Calculated properties

At the r2SCAN level, Ca3AlAs3 (Pnma, orthorhombic) (absolute temperature 600 K) shows a median speed (heat carriers along the worst direction) of 2.1 km/s and a median lifetime (heat carriers along the worst direction) of 4.3 ps.

At the r²SCAN + SOC level, mobile holes (h⁺) in ordered Ga1.5Al0.5O3 (R-3, rhombohedral) shows a Seebeck coefficient at 300 K (doping 1e+18 per cm³) of 730 μV/K, a Seebeck coefficient at 300 K (doping 1e+19 per cm³) of 532 μV/K, a Seebeck coefficient at 300 K (doping 1e+20 per cm³) of 335 μV/K and a Seebeck coefficient at 300 K (doping 1e+21 per cm³) of 153 μV/K.